Calculated properties

At the DFT (r2SCAN) level, NaAlSnTeSe3 (P1) shows a unit cell volume of 221.2 Å³ and a number of atoms in the cell of 7. At the r²SCAN+rVV10 level, AlTi4Ge2AsO16 (Pmma) shows a conventional cell volume (48 atoms) of 467.0 Å³.